Simulation summary

Q: What does PBE+D3(BJ) give for AuBr (space group P42/ncm)?
A: The volume of the unit cell (Z = 4) is 220.5 Å³.

Task: estimate the r2SCAN+rVV10 result for barium strontium sulfide (Ba2SrS3) (space group Immm).
Answer: volume of the unit cell 370.2 Å³ and number of formula units Z 2

Q: What does DFT (PBEsol) give for IrSn (space group P21/c)?
A: The volume of the unit cell (Z = 4) is 139.0 Å³.

Q: What does optB86b-vdW give for intermetallic NbRh (space group P21/m)?
A: The volume of the unit cell (4 atoms) is 63.41 Å³ and the volume per atom is 15.85 Å³.

Q: What does WC give for intermetallic Pt4Ga7Al (space group Amm2)?
A: The volume of the unit cell is 421.2 Å³ and the number of atoms in the cell is 24.

Q: What does r2SCAN meta-GGA give for Sr2MgIn2N4 (space group C2/m)?
A: The volume of the unit cell is 586.8 Å³ and the number of formula units Z is 4.

Q: What does r2SCAN+D4 give for HfMoO4(SeO3) (space group P1)?
A: The volume of the unit cell (10 atoms) is 162.4 Å³.

Q: What does r2SCAN meta-GGA give for yttrium lead sulfide (Y2PbS) (space group I41/amd)?
A: The volume of the unit cell is 422.7 Å³ and the number of formula units Z is 4.

Task: estimate the DFT (PBEsol) result for yttrium scandium aluminum nitride (Y2Sc2AlN5) (space group R-3m).
Answer: volume of the unit cell (hexagonal axes, 30 atoms) 355.2 Å³

Task: estimate the r2SCAN meta-GGA result for SrHgIn2Ge (space group I4mm).
Answer: volume of the unit cell 265.8 Å³ and number of atoms in the cell 10

Q: What does r2SCAN+rVV10 give for barium bismuth phosphide (Ba6BiP3) (space group Pmn21)?
A: The volume of the unit cell is 813.2 Å³, the number of formula units Z is 2 and the volume per atom is 40.66 Å³.

Task: estimate the LAK result for NbRuCoGa (space group F-43m).
Answer: volume of the unit cell 233.9 Å³ and number of formula units Z 4